{"compound": "LaPd₂In₃", "space_group": "P6/mmm", "method": "r2SCAN", "shear modulus [GPa]": 42.1, "Young's modulus [GPa]": 110, "Poisson ratio": 0.30, "density [g/cm³]": 8.70, "hydrostatic bulk modulus [GPa]": 92.4, "universal anisotropy index": 0.10}